1. OsPr<sub>6</sub>Br<sub>10</sub> [P-1]: r²SCAN+rVV10 (remark: 4f moments left out; the magnetic order is undecided) net magnetic moment 2.00 μB per formula unit
2. PtMgLa [P-62m]: r²SCAN net magnetic moment 0.00 μB per formula unit
3. CrMo<sub>5</sub>Nb<sub>6</sub> [Immm]: r²SCAN net magnetic moment 0.00 μB per formula unit
4. BaSrGa2Se5 [P-1]: r²SCAN net magnetic moment 0.00 μB per formula unit
5. Cd4P2Cl3 [Pa-3]: r²SCAN+rVV10 net magnetic moment 0.00 μB per formula unit
6. La2NiOsO6 [P21/c]: GGA-PBE net magnetic moment 0.00 μB per formula unit
7. Pt<sub>3</sub>Rh<sub>3</sub>V<sub>2</sub> [Pmmm]: r²SCAN net magnetic moment 1.09 μB per formula unit
8. Al<sub>2</sub>FeCa<sub>2</sub>Si<sub>3</sub>O<sub>13</sub> [P2<sub>1</sub>/m]: r²SCAN+U net magnetic moment 0.00 μB per formula unit
9. Pd<sub>3</sub>Co<sub>4</sub> [I4/mmm]: r²SCAN net magnetic moment 8.67 μB per formula unit
10. La2Pt4AlSi3 [P-4m2]: r²SCAN net magnetic moment 0.00 μB per formula unit
11. LiCsP<sub>2</sub>O<sub>6</sub> [P1]: r²SCAN net magnetic moment 0.00 μB per formula unit
12. Ti2MoC2N [P63/mmc]: r²SCAN net magnetic moment 0.00 μB per formula unit
13. NiPtFeCo [Pmmm]: LDA net magnetic moment 5.17 μB per formula unit
14. MnZnTe2 [P-4m2]: HSE net magnetic moment 0.00 μB per formula unit
15. PdNi<sub>3</sub>N [Cmmm]: r²SCAN net magnetic moment 0.9 μB per formula unit
16. CuGa5O8 [F-43m]: r²SCAN+U net magnetic moment 0.00 μB per formula unit
17. HgCuF<sub>5</sub> [C2/m]: r²SCAN net magnetic moment 0.00 μB per formula unit
18. ZrCo7 [P-6m2]: MS-PBEl (remark: another spin order may be lower) net magnetic moment 9.26 μB per formula unit
19. CsPt2Ga [I-42d]: GGA-PBE net magnetic moment 0.00 μB per formula unit
20. AuLi<sub>2</sub>NaO<sub>2</sub> [Ibam]: HSE06+D3 net magnetic moment 0.00 μB per formula unit
21. SnVS<sub>2</sub>Se<sub>2</sub> [P3m1]: PBE+D3(BJ) (remark: another spin order may be lower) net magnetic moment 1.03 μB per formula unit
22. Zn<sub>3</sub>Mg<sub>3</sub>As<sub>4</sub> [P3m1]: r²SCAN+rVV10 net magnetic moment 0.00 μB per formula unit
23. Mg5BeN4 [Pm]: r²SCAN net magnetic moment 0.00 μB per formula unit
24. CrPdAs [P-62m]: GGA-PBEsol net magnetic moment 2.90 μB per formula unit